Computed values

r²SCAN+rVV10 gives the random-alloy phase of Ge0.733Ru0.267Te (R3m) (remark: The cell didn't keep the structure that is given, since its atoms moved up to 1.8 Å from their sites and it was strained by 5%, so its values are those of a distorted form) an atomic volume of 25.1 A^3/atom.